HSE06 predicts that MgO12V3Y4 in P-1, triclinic has a highest V on-site moment magnitude within atom-centered spheres of 1.50 μ_B.
r²SCAN+rVV10 with HSE06 band edges gives a LaPd3(100) (Pm-3m) contact on NaBr(100) (Fm-3m) (remark: this method failed a lab check: a barrier's change between two metals on one substrate) a Schottky barrier to the conduction band of 1.29 eV and a Schottky barrier to the valence band of 4.05 eV.
r2SCAN predicts that CuLuSSe in P3m1, trigonal has a ⟨q_Bader⟩(Lu) of 1.94 e, a ⟨q_Bader⟩(Cu) of 0.45 e, a ⟨q_Bader⟩(Se) of -1.13 e and a ⟨q_Bader⟩(S) of -1.26 e.
r²SCAN + spin-orbit coupling gives C6H8NNaO5 in Ima2, orthorhombic a spin splitting of the valence band of 0.00 meV and an energy separation of the spin-split conduction bands of 0.00 meV.
r2SCAN gives CaNiRuSi2 in I-4m2, tetragonal an atomic volume of 15.9 Å³/atom.
r²SCAN and r²SCAN+rVV10 predicts that Se4SiSr2 in Ama2, orthorhombic has a static dielectric constant of 10.5.
r²SCAN+U gives 1:2 ordered perovskite barium cobalt niobate a ⟨q_Bader⟩(Ba) of 1.59 e, a ⟨q_Bader⟩(Co) of 1.44 e, a ⟨q_Bader⟩(Nb) of 2.80 e and a ⟨q_Bader⟩(O) of -1.31 e.
r²SCAN+D3(BJ) gives Hf3S2Se4TaTe2 in P3m1, trigonal an average DOS within approximately ±0.4 eV of the Fermi level of 0.390 states/eV per atom.
r2SCAN gives CuGa4La2Zn3 in P-4m2, tetragonal an enthalpy of formation of -0.55 eV/atom.
HSE06 gives a neutral Cs interstitial in CsSrF3 in P4/mbm (30-atom cell) (remark: doubtful) a M_tot per cell of 0.500 μ_B and a max. atomic spin moment ms of 0.068 μ_B.
DD-PBE0 predicts that carbon dioxide in R-3m, rhombohedral (at 1.5 GPa) has a calculated min. direct gap of 12.74 eV.
r2SCAN gives CaMg4Zn in Pmma, orthorhombic a perceptual lightness L* of 91, an a* value of -1, a color parameter b* of 0.00 and a CIELAB chroma C* of 1.
r²SCAN+DMFT at 600 K with a fixed double counting, paramagnetic gives Al2MnScSi2 in P63/mmc, hexagonal (double counting: fixed, bands: r2scan, kelvin: 600) a DMFT spectral gap in the paramagnetic state of 0.0 eV, a mass renormalisation factor within DMFT of 1.16, a DMFT electronic specific heat coefficient per formula unit of 3.4 mJ/(mol K²), a largest dynamically screened local magnetic moment along a single axis in the paramagnetic phase (DMFT) of 0.17 μ_B and a highest DMFT-calculated instantaneous local moment along the quantization axis of 1.81 μ_B.
r2SCAN predicts that Ca2MgScSe4 in P2/m, monoclinic has a perceptual lightness L* of 43, an a* value of -2, a color parameter b* of -7 and a CIELAB chroma C* of 8.
r2SCAN predicts that Sc2Pd9Te in P4/mmm has a number of 3d electrons per scandium atom in filled states of 1.7, a scandium 3d band centre (filled states only, Fermi level at zero) of -2.66 eV, a number of 4d electrons per palladium atom in filled states of 9.3, a palladium 4d band centre (filled states only, Fermi level at zero) of -2.76 eV, a number of 5s electrons per tellurium atom in filled states of 1.8 and a tellurium 5s band centre (filled states only, Fermi level at zero) of -12.38 eV.
HSE06 gives MoN6TaW4 in P-6m2, hexagonal (remark: doubtful: it includes the strain energy of another functional's geometry) an enthalpy of formation of -0.29 eV/atom.